According to r²SCAN, the CuCaSb(112̄0) surface (P6₃/mmc, No. 194) (slab: large) has a r2SCAN-calculated oxygen adsorption energy ΔE_O of -0.44 eV.

According to r²SCAN, the SrB₆(100) surface (Pm3̄m, No. 221) (slab: large) has a r2SCAN-calculated oxygen adsorption energy ΔE_O of -2.617 eV.

At the r²SCAN level, the CsCl-type AlNi(110) surface shows a r2SCAN-calculated oxygen adsorption energy ΔE_O of -0.68 eV, a r2SCAN-calculated carbon adsorption energy ΔE_C of 2.44 eV and a difference in adsorption energies (C minus O) at the r²SCAN level of 3.12 eV.